Simulation summary

Task: estimate the PBEsol result for hexagonal WC (P-6m2).
Answer: unit-cell volume (Z = 1) 20.57 Å³ and volume per atom 10.29 Å³

Task: estimate the r²SCAN result for LiHf2N3 (Cmcm).
Answer: cell volume 322.6 Å³, number of atoms in the cell 24 and volume per atom 13.44 Å³

Q: What does r²SCAN give for Hf6ON (P-31c, No. 163)?
A: The unit cell volume is 275.8 Å³ and the number of atoms in the cell is 16.

Q: What does HSEsol give for antimony sulfobromide (SbSBr) (Pnma, No. 62)?
A: The volume of the conventional unit cell is 319.1 Å³ and the number of atoms in the cell is 12.

Task: estimate the r²SCAN result for CoCu (R-3m, No. 166).
Answer: unit cell volume (hexagonal axes) 132.8 Å³, number of atoms in the cell 12 and volume per atom 11.07 Å³

Q: What does r²SCAN give for HfTaNi6 (P-6m2)?
A: The unit cell volume (8 atoms) is 98.08 Å³.

Q: What does r²SCAN give for Li2ZnGe3 (P3m1, No. 156)?
A: The cell volume (Z = 1) is 102.1 Å³ and the volume per atom is 17.01 Å³.

Task: estimate the PET-MAD-S 1.6 (machine-learned potential) result for tantala (Ta2O5) (Pmmn, No. 59).
Answer: unit cell volume (Z = 2) 193.3 Å³ and volume per atom 13.81 Å³

Task: estimate the r²SCAN result for TlVO3 (Pbcm).
Answer: cell volume 333.2 Å³ and number of formula units Z 4

Task: estimate the PBEsol result for CuHg2AlSe4 (Cm, No. 8).
Answer: cell volume V (16 atoms) 398.0 Å³ and volume per atom 24.87 Å³

Task: estimate the r2SCAN+rVV10 result for Sr3Ir (Cmcm, No. 63).
Answer: unit-cell volume 572.2 Å³ and number of atoms in the cell 16

Q: What does MACE-MPA-0 (machine-learned potential) give for SnSi4C5 (I-4)?
A: The cell volume V (20 atoms) is 230.4 Å³.

Q: What does r²SCAN give for Ba8SrB6N12 (Pm-3m, No. 221)?
A: The cell volume V is 506.8 Å³ and the number of formula units Z is 1.

Q: What does PBEsol give for BaSrSbCl (R3m)?
A: The unit cell volume (hexagonal axes, 12 atoms) is 428.6 Å³ and the volume per atom is 35.71 Å³.

Task: estimate the PBE+D3(BJ) result for AlB6N7 (Fmm2, No. 42).
Answer: volume of the conventional unit cell (56 atoms) 527.6 Å³

Task: estimate the EAM (force field) result for TaPdCu (P-6m2).
Answer: unit cell volume 46.03 Å³ and number of formula units Z 1

Task: estimate the r²SCAN result for Sc7Hg4B12 (P-3m1, No. 164).
Answer: cell volume V (23 atoms) 291.9 Å³

Q: What does PET-OMAD-S (machine-learned potential) give for luzonite AlGa3As4?
A: The unit cell volume is 182.3 Å³ and the number of formula units Z is 1.

Task: estimate the MACE-MPA-0 (machine-learned potential) result for bcc silicon (Im-3m, No. 229).
Answer: volume of the unit cell (2 atoms) 28.72 Å³

Q: What does PBEsol give for Ta3Fe (Fm-3m, No. 225)?
A: The unit cell volume is 249.6 Å³, the number of atoms in the cell is 16 and the volume per atom is 15.60 Å³.

Q: What does optB86b-vdW give for ordered TeI0.75Cl0.25 (Pm, No. 6)?
A: The volume of the conventional unit cell (8 atoms) is 283.3 Å³ and the volume per atom is 35.41 Å³.

Q: What does B3LYP give for Rb4Ge(P2S6)2 (C2/c)?
A: The unit cell volume (Z = 4) is 2753 Å³ and the volume per atom is 32.77 Å³.

Task: estimate the r2SCAN+rVV10 result for CsCuO2 (Immm, No. 71).
Answer: unit-cell volume 341.8 Å³ and number of formula units Z 4

Q: What does PBEsol give for SnGe7Si4 (P3m1, No. 156)?
A: The cell volume is 272.0 Å³, the number of formula units Z is 1 and the volume per atom is 22.66 Å³.